According to r2SCAN+rVV10 with HSE06 band edges, V_Ac in AcBi3S6 (space group P21/m) (remark: further charges may be stable) has a (1+/1−) transition level above the valence band of 0.72 eV, a (1+/1−) transition level below the conduction band of 1.32 eV, a (1−/3−) transition level above the valence band of 0.80 eV and a (1−/3−) transition level below the conduction band of 1.24 eV.